Calculated properties

HSE06 predicts that monoclinic F2 Mg1 O2 (No. 12) has a sizes of the largest moments within atomic spheres (O) of 0.56 μB. r2SCAN+rVV10 predicts that rhombohedral Bi1 Pd1 Se3 Y4 (No. 160) has a volume of 24.3 Å³ per atom. r2SCAN predicts that tetragonal Al2 Mg5 Sn1 (No. 140) has an absorption of a small sphere in water (400 to 700 nm) of 9.2 μm²/μm³ and an absorption of a small sphere in water (700 to 1350 nm) of 2.5 μm²/μm³. r2SCAN predicts that tetragonal Au3 In4 Sr1 (No. 123) has a colour CIELAB (L*) of 84, a colour CIELAB (a*) of -2, a colour CIELAB (b*) of 2 and a colour CIELAB (C*) of 3. HSEsol predicts that triclinic Ba12 S28 Sn1 Zn11 Zr2 (No. 1) has a net moment of 0.00 μB per atom. HSE06 predicts that the (0001) surface plane of ilmenite-type CuVO3 (No. 148) (terminated by Cu over 3 O, from the bulk band edges) has a surface electron affinity of 4.00 eV. HSE06 predicts that monoclinic nickel pyrovanadate (Ni2V2O7) (No. 12) has a computed least direct gap of 3.28 eV. r2SCAN predicts that double perovskite Sr2CaMoO6 has a highest polar longitudinal frequency of 732 cm-1. HSE06 predicts that NaGa4I5 (I4/m) has a computed band gap of 2.22 eV. r2SCAN+U predicts that rhombohedral F6 Mo1 Tl3 (No. 166) has an other spins edge below the valence band top of 1.35 eV and an other spins edge above the conduction band bottom of 0.03 eV. HSE06+D3(BJ) predicts that monoclinic C12H8AgN5O3 (No. 5) has a mean electron mass of 2.38 electron masses. vdW-DF2 predicts that cubic Bi1 Na1 Sr1 Zn1 (No. 216) has a mean electron mass of 0.19 electron masses. r2SCAN+U gives triclinic Li7 Mo1 O6 (No. 1) a net moment of 0.07 μB per atom. r2SCAN gives Mg6InSn12 (R-3) a field gradient Vzz (Mg) of 0.51 ×10²¹ V/m², a field gradient's asymmetry (Mg) of 0.61, a quadrupole coupling size (Mg) of 2.45 MHz, a highest NQR line (Mg) of 0.693 MHz, a field gradient Vzz (In) of 6.16 ×10²¹ V/m² and a field gradient's asymmetry (In) of 0.00. r2SCAN+U predicts that trigonal F6 K1 Na1 Pu1 (No. 163) has a sizes of spin moments (with spin-orbit coupling, Pu) of 3.36 μB and a net spin moment (with spin-orbit coupling) of 3.86 μB per formula unit. r2SCAN+rVV10 and r2SCAN gives trigonal Mo3 S6 Se2 W1 (No. 156) (remark: signs depend on the cell's orientation) a piezoelectric stress coefficient (e15) of 0.00 C/m², a piezoelectric stress coefficient (e22) of 0.05 C/m², a piezoelectric stress coefficient (e31) of 0.00 C/m² and a piezoelectric stress coefficient (e33) of 0.00 C/m². r2SCAN predicts that orthorhombic Ba3 Sn12 Sr1 (No. 25) has a states at the Fermi level of 0.38 per eV per atom. r2SCAN predicts that hexagonal Mg1 Pd1 Sn1 (No. 189) has a field gradient Vzz (Mg) of -0.49 ×10²¹ V/m², a field gradient's asymmetry (Mg) of 0.31, a quadrupole coupling size (Mg) of 2.34 MHz, a highest NQR line (Mg) of 0.688 MHz, a field gradient Vzz (Sn) of 14.0 ×10²¹ V/m² and a field gradient's asymmetry (Sn) of 0.43. HSE06 predicts that CoRuO4 (P21/c) has a sizes of the largest moments within atomic spheres (Co) of 2.98 μB, a sizes of the largest moments within atomic spheres (Ru) of 1.47 μB and a sizes of the largest moments within atomic spheres (O) of 0.11 μB. HSE06 predicts that the Zr_Dy defect in A-type dysprosium oxide (remark: 4f levels left out) has a transition level above valence band (+1/0) of 5.08 eV, a transition level below conduction band (+1/0) of 0.67 eV, a transition level above valence band (0/-1) of 5.18 eV and a transition level below conduction band (0/-1) of 0.57 eV. r2SCAN predicts that orthorhombic Cr1 Si6 Ti2 (No. 21) has a density of 4.41 g/cm³, an energy above competing phases of 61 meV/atom, a cohesive energy of 4.93 eV/atom and a states at Fermi level of 0.23 per eV per atom. r2SCAN+rVV10 gives monoclinic K3 S6 Tb1 Y2 (No. 12) an electron mass (along a) of 0.51 m_e, an electron mass (along b) of 0.51 m_e and an electron mass (normal to the ab plane) of 0.73 m_e. r2SCAN + SOC predicts that electrons in Ag2MgSnSe4 (I-4) (remark: The undoped crystal's own electrons and holes change the coefficient by 10 μV/K or more up to 10¹⁸ per cm³ at 900 K, and the second set's often at heavier doping and lower temperature too. Those values hang on the gap, and on giving electrons and holes the same relaxation time. r2SCAN usually makes a gap too narrow. HSE06 gives these bands a gap of 1.27 eV) has a highest power factor over relaxation time (with a coefficient of at least 100 microvolt per K, 900 K) of 6.9 ×10¹⁰ W/(m K² s). r2SCAN+rVV10 gives orthorhombic Bi7 Nd3 (No. 71) a volume of 31.9 Å³ per atom.